Calculated properties

Within r²SCAN, NaLiZnSe2 (#156) is found to have a unit cell volume (Z = 1) of 104.3 Å³ and a volume per atom of 20.85 Å³.
CsCdP3O9 (#62) was studied in r²SCAN, where its unit cell volume (Z = 4) equals 920.1 Å³.
MgSn5 (#189) was studied in PBEsol, where its unit cell volume equals 151.9 Å³, its number of atoms in the cell equals 6 and its volume per atom equals 25.32 Å³.
PbV2O7 (#148) was studied in r²SCAN+rVV10, where its unit cell volume (hexagonal axes) equals 509.4 Å³ and its number of atoms in the cell equals 30.
Pt3ZnPbSb (P1) was studied in SevenNet-l3i5 (machine-learned potential) (remark: doubtful: it relaxed to a cell whose proportions differ from the given one's by over 8%), where its unit cell volume equals 485.3 Å³, its number of formula units Z equals 4 and its volume per atom equals 20.22 Å³.
MnTaNbO6 (#102) was studied in PET-OMat-S (machine-learned potential), where its unit cell volume (Z = 2) equals 221.4 Å³.
Within r²SCAN+rVV10, Sr2PaScBi4 (#10) is found to have a unit cell volume of 269.1 Å³ and a number of atoms in the cell of 8.
SrAuSb (#194) was studied in r²SCAN, where its unit cell volume equals 169.6 Å³, its number of formula units Z equals 2 and its volume per atom equals 28.26 Å³.
Within PBEsol, Zr2Fe (#140) is found to have a unit cell volume (12 atoms) of 215.6 Å³ and a volume per atom of 17.96 Å³.
YRh2B2C (#69) was studied in HSE06, where its unit cell volume equals 290.3 Å³ and its number of formula units Z equals 4.
Within r²SCAN+U, NaMoO2 (I41/amd) is found to have a unit cell volume of 179.2 Å³ and a number of formula units Z of 4.
Within rev-vdW-DF2, PbC3 (#115) is found to have a unit cell volume of 48.76 Å³ and a number of formula units Z of 1.